Q: What does r2SCAN+rVV10 give for WSTe (#164)?
A: The volume of the unit cell is 130.5 Å³, the number of formula units Z is 2 and the volume per atom is 21.75 Å³.

Task: estimate the PBE result for ZnGeN2 (P3m1).
Answer: volume of the unit cell (4 atoms) 47.94 Å³

Task: estimate the r2SCAN result for TiAuAl (#194).
Answer: volume of the unit cell (Z = 2) 98.22 Å³

Q: What does LDA give for CsK2I3 (P-3m1)?
A: The volume of the unit cell (Z = 1) is 254.8 Å³.

Task: estimate the r2SCAN+rVV10 result for In3TeS2 (#12).
Answer: volume of the unit cell 721.2 Å³ and number of atoms in the cell 24

Q: What does r2SCAN give for full-Heusler Co2MnSb?
A: The volume of the unit cell is 213.1 Å³ and the number of formula units Z is 4.

Q: What does HSE06 give for CaCrOSe (#31) (remark: doubtful: it relaxed to a cell whose proportions differ from the given one's by over 8%)?
A: The volume of the unit cell (Z = 2) is 156.9 Å³ and the volume per atom is 19.61 Å³.

Task: estimate the r2SCAN result for FeSi-type OsSi.
Answer: volume of the unit cell (Z = 4) 108.2 Å³ and volume per atom 13.52 Å³

Task: estimate the r2SCAN+SOC result for Ca3Sn (#194).
Answer: volume of the unit cell 249.1 Å³ and number of formula units Z 2

Task: estimate the PET-OMat-S (machine-learned potential) result for TiNbSiGe (Cm).
Answer: volume of the unit cell (Z = 2) 129.5 Å³

Q: What does PET-OMat-S (machine-learned potential) give for Zr3Nb3C4 (#156)?
A: The volume of the unit cell is 147.6 Å³ and the number of formula units Z is 1.

Q: What does HSE06+D3 give for BiAsS3 (#160)?
A: The volume of the unit cell (hexagonal axes, 15 atoms) is 347.8 Å³.

Q: What does PBEsol give for Sr2CaOsO6 (#225)?
A: The volume of the unit cell (Z = 4) is 552.0 Å³.

Q: What does r2SCAN give for Ti4VCN4 (#160)?
A: The volume of the unit cell (hexagonal axes) is 282.9 Å³ and the number of atoms in the cell is 30.

Task: estimate the LAK result for La3CuGeSe7 (P63).
Answer: volume of the unit cell 652.6 Å³ and number of formula units Z 2

Q: What does PBEsol give for Hf3SiO8 (#71) (remark: doubtful: two programs disagree under PBEsol)?
A: The volume of the unit cell is 268.1 Å³, the number of formula units Z is 2 and the volume per atom is 11.17 Å³.

Q: What does PET-OMat-S (machine-learned potential) give for Ag3CuAu2Sn2 (#6)?
A: The volume of the unit cell is 151.1 Å³ and the number of formula units Z is 1.

Task: estimate the MACE-MPA-0 (machine-learned potential) result for Pb2ZrTiO6 (#107).
Answer: volume of the unit cell 283.5 Å³ and number of atoms in the cell 20

Q: What does PET-OMAD-S (machine-learned potential) give for KLuRuH6 (F-43m)?
A: The volume of the unit cell is 362.8 Å³, the number of formula units Z is 4 and the volume per atom is 10.08 Å³.

Q: What does PBE give for HfZr3S8 (P-4m2)?
A: The volume of the unit cell is 249.5 Å³ and the number of atoms in the cell is 12.

Q: What does PET-MAD-S 1.6 (machine-learned potential) give for GaAlP2 (Ima2)?
A: The volume of the unit cell is 652.5 Å³ and the number of formula units Z is 8.

Task: estimate the PBE result for LiMnAsO4 (Pnma) (remark: not the ground state).
Answer: volume of the unit cell 335.2 Å³ and number of formula units Z 4

Q: What does r2SCAN give for NbWAl6 (#123)?
A: The volume of the unit cell (8 atoms) is 122.5 Å³.

Task: estimate the PBEsol result for Mg3Zn2Sn (#123).
Answer: volume of the unit cell 116.1 Å³ and number of atoms in the cell 6